Computed values

tetragonal RuMn (P4/mmm, No. 123) by hybrid DFT (HSE06) (remark: doubtful: it relaxed to a cell whose proportions differ from the given one's by over 8%) => net spin moment 0.69 μB/atom
orthorhombic strontium bromide (SrBr2) (Pnma, No. 62) by DFT (r2SCAN) => formation energy -2.54 eV/atom; vs observed: SrBr2 (P4/n): formation enthalpy = -716 kJ/mol (298 K)
NiAs-type SnCu (P63/mmc), +1% biaxial strain in the (0001) plane by PET-MAD-S 1.6 (machine-learned potential) (remark: without LO-TO splitting) => highest optical phonon frequency at Γ 230 cm-1
MgNiI4 (P2/m) by r²SCAN+U+rVV10 => absolute value of the spin moment μ_S at the Ni site (SOC included) 1.54 μB